Simulation summary

Q: What does r2SCAN+D3(BJ) give for CuSe2O5 in C2/c, #15 (remark: not the ground state)?
A: The cell volume V is 433.4 Å³ and the number of formula units Z is 4.

Q: What does SevenNet-l3i5 (machine-learned potential) give for Cs2LiGaI6 in P4/mmm, #123?
A: The cell volume V (10 atoms) is 420.8 Å³ and the volume per atom is 42.08 Å³.

Q: What does r²SCAN give for ScTi2As3Se6 in P-31m, #162?
A: The cell volume V (Z = 2) is 570.2 Å³.

Q: What does r2SCAN+rVV10 give for Sn2TeSe in Pmn21, #31?
A: The cell volume V is 238.9 Å³ and the number of formula units Z is 2.

Q: What does HSE give for LuCuBi2 in P4/nmm, #129?
A: The cell volume V is 192.5 Å³ and the number of atoms in the cell is 8.

Task: estimate the MACE-MPA-0 (machine-learned potential) result for PtCo3 in Fmmm.
Answer: cell volume V (Z = 4) 196.6 Å³

Q: What does r²SCAN give for Hf3TiV2Ta4C10 in Pm, #6?
A: The cell volume V is 219.9 Å³ and the number of atoms in the cell is 20.

Q: What does r²SCAN give for CaCdZnS3 in Cm, #8?
A: The cell volume V is 299.3 Å³ and the number of formula units Z is 2.

Q: What does r2SCAN+rVV10 give for MnAlSb2O6 in P-1, #2?
A: The cell volume V is 287.4 Å³ and the number of atoms in the cell is 20.

Q: What does r²SCAN give for SrGaSnH in P3m1?
A: The cell volume V (4 atoms) is 88.48 Å³.

Task: estimate the r²SCAN result for La6InAl in P4/mmm, #123.
Answer: cell volume V 255.0 Å³ and number of formula units Z 1

Task: estimate the HISS result for Mg5Zn in Amm2, #38.
Answer: cell volume V 255.7 Å³, number of atoms in the cell 12 and volume per atom 21.30 Å³

Q: What does r²SCAN give for V2NiB6 in P6/mmm?
A: The cell volume V is 70.20 Å³ and the number of atoms in the cell is 9.

Q: What does r²SCAN give for Sr3ZrO5 in P-6m2, #187?
A: The cell volume V (Z = 1) is 147.3 Å³.

Q: What does GGA-PBE give for La3Mn3Sn4 in Fdd2, #43?
A: The cell volume V is 2083 Å³ and the number of atoms in the cell is 80.

Q: What does r²SCAN give for TaRh4Al5 in P4/mmm, #123?
A: The cell volume V is 138.7 Å³ and the number of formula units Z is 1.

Q: What does r2SCAN+rVV10+SOC give for NaCdP in P63/mmc, #194?
A: The cell volume V is 131.4 Å³ and the number of formula units Z is 2.

Task: estimate the GGA-PBEsol result for Cu3Au-type TiPt3.
Answer: cell volume V 59.24 Å³ and number of atoms in the cell 4

Task: estimate the r²SCAN result for Cu2S in Pn-3m, #224.
Answer: cell volume V 118.1 Å³ and number of formula units Z 2

Q: What does PET-OMat-S (machine-learned potential) give for LiCuGa2S4 in C2, #5?
A: The cell volume V is 314.0 Å³ and the number of atoms in the cell is 16.

Q: What does PBE+U give for Na4NiV2O6 in C2/m?
A: The cell volume V (26 atoms) is 385.8 Å³.

Q: What does rVV10 give for TiZrGeSe6 in R3?
A: The cell volume V (hexagonal axes, 27 atoms) is 658.4 Å³ and the volume per atom is 24.38 Å³.

Task: estimate the r²SCAN result for Ag4SiGeS6 in Cm, #8.
Answer: cell volume V 520.5 Å³ and number of atoms in the cell 24

Task: estimate the GGA-PBEsol result for B2NSb in P3m1, #156.
Answer: cell volume V (Z = 1) 47.34 Å³ and volume per atom 11.83 Å³